Simulation summary

compound & space group & theory & remark & energy relative to the Ibam phase [meV per atom] \\
\hline
trigonal CTe2 & P-3m1 & LDA & doubtful: it includes the strain energy of another functional's geometry & 30.94 \\